## Ba4HfAs4 (space group P42/nmc)
r2SCAN+rVV10 results
remark: without LO-TO splitting
highest Γ-point phonon frequency: 228 cm^-1

## Ca2LaSrTe4 (space group #10)
r2SCAN+rVV10 results
size of the La NMR quadrupolar coupling C_Q: 3.51 MHz
position of the highest-frequency peak in the lanthanum NQR spectrum: 0.721 MHz

## EuFrTe3Zn (space group #63)
r2SCAN+rVV10 results
average net Bader charge per Fr atom: 0.79 e
average net Bader charge per Eu atom: 1.53 e
average net Bader charge per Zn atom: 0.53 e
average net Bader charge per Te atom: -0.95 e

## ScNi2RhB (space group P4/mmm)
DFT (r2SCAN) results
net magnetic moment μ: 0.00 μB/atom

## Ge5Te6 (space group #166)
DFT (r2SCAN) results
transition temperature T_c calculated with μ* set to 0.10: 4.8 K
transition temperature T_c calculated with μ* set to 0.16: 3.0 K

## Mn2S6Sn (space group #12)
r2SCAN+rVV10 results
remark: without LO-TO splitting
highest Γ-point phonon frequency: 373 cm^-1

## Cu2NiRh (11-20) (space group #166), d_slab = 3.9 Å
PBEsol+DMFT results
largest persistent d-electron local moment in the paramagnet: 0.615 Bohr magnetons
maximum equal-time d-shell moment: 1.241 Bohr magnetons

## BaGaSiSr (space group #38)
DFT (r2SCAN) results
absorptive part of the interband relative permittivity at 0.5 eV: 6.2
absorptive part of the interband relative permittivity at 0.75 eV: 7.8
absorptive part of the interband relative permittivity at 1 eV: 11
absorptive part of the interband relative permittivity at 1.25 eV: 14
absorptive part of the interband relative permittivity at 1.5 eV: 13
absorptive part of the interband relative permittivity at 2 eV: 14

## Cu2GaTi2 (space group #127)
DFT (r2SCAN) results
net magnetic moment μ: 0.00 μB/atom

## BInLa2Pt6 (space group #166)
DFT (r2SCAN) results
In 5s electron count per atom (filled states): 1.1
In 5s-band center vs. E_F (occupied states): -6.94 eV
In 5p electron count per atom (filled states): 2.1
In 5p-band center vs. E_F (occupied states): -3.64 eV
B 2p electron count per atom (filled states): 2.6
B 2p-band center vs. E_F (occupied states): -5.54 eV

## As2Fr2Ga2O (space group #12)
r2SCAN+D3(BJ) results
formation energy per atom: -0.95 eV atom⁻¹

## Hf4ZrCu (space group P4/mmm)
DFT-PBEsol results
volume per atom: 19.9 Å3/atom